HSE06+D3(BJ) gives hexagonal Sb2Te ([11-20]–[1-100] shear strain: +4.5%) an electronic density of states near the Fermi level (within about 0.2 eV) of 0.091 states/eV per atom, an E_strain of 6.819 meV per atom and a shear component of the stress tensor of 1.665 GPa.
HSE12s gives the (001) facet of Ba-Ca-Ag compound Ba2Ca3Ag2 in C2/m (8.8 Å thin film) an electronic density of states near the Fermi level (within about 0.2 eV) of 0.724 states/eV per atom.
PBEsol predicts that a thin (110)-oriented layer of Ta-Pd-Zn compound TaPd2Zn (thickness ~8 Å, Pt replacing the outermost Pd atoms) has an electronic density of states near the Fermi level (within about 0.2 eV) of 0.716 states/eV per atom.
vdW-DF2 predicts that the Ir-Ag-Cu compound Ir4AgCu in Amm2 (uniaxially strained by -1.2% along [010]) has an electronic density of states near the Fermi level (within about 0.2 eV) of 1.205 states/eV per atom.